Computed values

Task: estimate the DFT (LDA) result for purple gold (AuAl2).
Answer: conventional cell volume 212.4 Å³, number of formula units Z 4 and volume per atom 17.70 Å³

Q: What does DFT-r2SCAN give for Li2GeSSe2 [Imm2]?
A: The volume of the conventional unit cell is 267.1 Å³, the number of atoms in the cell is 12 and the volume per atom is 22.26 Å³.

Task: estimate the DFT-r2SCAN result for Na2Cd2PSb [Cm].
Answer: cell volume V 296.5 Å³ and number of formula units Z 2

Q: What does DFT-PBEsol give for MnIr2 [Cmcm] (remark: not the ground state; doubtful)?
A: The unit-cell volume is 154.7 Å³, the number of formula units Z is 4 and the volume per atom is 12.89 Å³.

Task: estimate the DFT-PBEsol result for orthorhombic YAgTi2O6 [Pmn2_1, No. 31].
Answer: unit-cell volume (Z = 2) 221.4 Å³

Q: What does DFT-r2SCAN give for orthorhombic TaNbV16N18 [Amm2, No. 38]?
A: The cell volume is 1264 Å³ and the number of formula units Z is 4.

Q: What does DFT-r2SCAN give for tetragonal IrGaGe [P4mm, No. 99]?
A: The unit cell volume (Z = 1) is 48.63 Å³.

Task: estimate the MACE-MPA-0 (machine-learned potential) result for Cd3ZnO4 [C2/m].
Answer: volume of the conventional unit cell 203.2 Å³ and number of formula units Z 2